SiSn (P63mc) by GFN1-xTB (tight binding) → unit-cell volume (4 atoms) 110.0 Å³
CoScSb (Pnma) by DFT-r2SCAN → unit cell volume 216.2 Å³, number of formula units Z 4
Al4GaP5 (I-4) by DFT-PBEsol → cell volume 408.0 Å³, number of formula units Z 2
B1 lead selenide by HSEsol → cell volume 226.7 Å³, number of atoms in the cell 8, volume per atom 28.34 Å³